- La1 Ni2 Si2 (No. 139): CHGNet 0.3.0 (machine-learned potential) cell volume V 163.6 Å³, number of formula units Z 2, volume per atom 16.36 Å³
- CaPdAg4 (F-43m): LDA cell volume V 429.0 Å³, number of formula units Z 4
- As1 Ga5 In3 N7 (No. 156): rVV10 cell volume V 238.6 Å³, number of atoms in the cell 16
- PtAu2InBi (P3m1): PBEsol cell volume V (Z = 2) 240.0 Å³, volume per atom 24.00 Å³
- Cd3 Hg1 S4 Se2 Zn2 (No. 1): Stillinger-Weber (force field) cell volume V (12 atoms) 289.1 Å³, volume per atom 24.10 Å³
- RbAg3Cd(CN)6 (P312): r2SCAN cell volume V 357.9 Å³, number of formula units Z 1, volume per atom 21.05 Å³
- Cl15 Li31 Mn1 O8 S1 (No. 8): r2SCAN cell volume V (112 atoms) 1497 Å³, volume per atom 13.37 Å³
- BaMgCdPAs (Cmc21): r2SCAN cell volume V (20 atoms) 507.2 Å³
- wadsleyite (Mg2SiO4) (Imma): PET-OMAD-S (machine-learned potential) cell volume V 542.5 Å³, number of formula units Z 8
- Mo1 O6 W1 (No. 14): r2SCAN+U cell volume V 425.6 Å³, number of formula units Z 4, volume per atom 13.30 Å³
- Ca2AuPBr2 (P63/mmc): r2SCAN cell volume V 330.2 Å³, number of formula units Z 2
- Ir1 Ni1 Si4 (No. 166): r2SCAN+rVV10 cell volume V (hexagonal axes) 253.7 Å³, number of formula units Z 3
- AgTaO3 (silver tantalate) (No. 167): PBEsol cell volume V (hexagonal axes) 359.2 Å³, number of atoms in the cell 30
- Ba1 Fe8 O24 Sr11 (No. 99): r2SCAN+U cell volume V 614.7 Å³, number of formula units Z 1
- titanium tin carbide MAX phase (No. 194): PBEsol cell volume V (8 atoms) 116.3 Å³
- RuIr (P-6m2): PET-OMat-S (machine-learned potential) cell volume V 28.27 Å³, number of formula units Z 1
- BaCuO2 (barium cuprate) (No. 51): r2SCAN cell volume V (8 atoms) 126.9 Å³
- Cs2 Fe1 Ni1 O4 (No. 36): r2SCAN+rVV10 cell volume V (32 atoms) 596.5 Å³, volume per atom 18.64 Å³
- double perovskite Ca2AlNbO6: r2SCAN cell volume V 221.0 Å³, number of formula units Z 2
- Al3 K3 Sb4 (No. 52): r2SCAN cell volume V 1361 Å³, number of formula units Z 4
- marcasite-type OsAs2: PBEsol cell volume V (6 atoms) 101.2 Å³
- AlF3 (aluminum trifluoride) (No. 221): PBEsol cell volume V (4 atoms) 46.97 Å³, volume per atom 11.74 Å³
- Co1 Ge2 Ni1 Si2 (No. 160): PBEsol cell volume V (hexagonal axes, 18 atoms) 247.1 Å³
- Cu2 Ir1 O4 (No. 10): r2SCAN+rVV10 cell volume V 752.5 Å³, number of atoms in the cell 70
- F8 Li5 Mn1 (No. 65): r2SCAN+U cell volume V 276.9 Å³, number of atoms in the cell 28
- InGa2AlP4 (P-42m): GFN1-xTB (tight binding) cell volume V 183.0 Å³, number of formula units Z 1
- H2 I1 K1 Se1 (No. 51): rev-vdW-DF2 cell volume V (Z = 2) 307.4 Å³, volume per atom 30.74 Å³
- Dy2 Mg1 Si2 (No. 127): r2SCAN cell volume V 215.5 Å³, number of formula units Z 2
- Hg1 O2 Tl2 (No. 164): PBEsol cell volume V (5 atoms) 112.2 Å³
- Al5 Au1 Mn4 (No. 123): PBEsol cell volume V (10 atoms) 133.3 Å³
- MgV2S6 (C2/m): PBEsol cell volume V (Z = 2) 398.8 Å³, volume per atom 22.15 Å³
- Zr8PdPt7Sn2Ge2Si4 (Cm): PBEsol cell volume V 931.4 Å³, number of atoms in the cell 48, volume per atom 19.40 Å³